Simulation summary

We ran r2SCAN+U on MgCo2TiO6 [R3] and found that its V/N is 9.3 Å3/atom. When CaBiS2Br [C2/m] (+1% biaxial strain in the (010) plane) is calculated with WC, the V/N is 26.9 Å3/atom. We ran PBEsol on Mg2Li [C2/c] and found that its V/N is 21.2 Å3/atom. When Ga7N2As3Sb2 [R3m] (at 0.5 GPa) is calculated with PBEsol, the V/N is 20.7 Å3/atom.